DFT results

Within r2SCAN+rVV10 with HSE06 band edges, rhombohedral ordered CdSe0.2S0.8 [R3m] is found to have a p type limit above valence band of -0.22 eV and a n type limit below conduction band of -0.74 eV.